Calculations on a film, in (001) orientation, of VScSb (about 13 Å thick, orientation given in the ordered crystal's axes, with yttrium in place of the outermost scandium) with PBEsol+DMFT yield an electronic specific heat coefficient C_el/T of 10.149 mJ/(mol K²). Calculations on RuTi3CN3 (Pmm2) with PBEsol+DMFT yield an electronic specific heat coefficient C_el/T of 5.552 mJ/(mol K²). With PBEsol+DMFT, we obtain for V2NbScP2 (I4mm) an electronic specific heat coefficient C_el/T of 11.220 mJ/(mol K²). With PBEsol+DMFT, we obtain for Ti3Cu4 (I4/mmm) an electronic specific heat coefficient C_el/T of 16.163 mJ/(mol K²).